Computed values

compound, symmetry, method, ρ(300 K) [micro-ohm cm]
NiIrZn2, Fm-3m, PBEsol, 4.3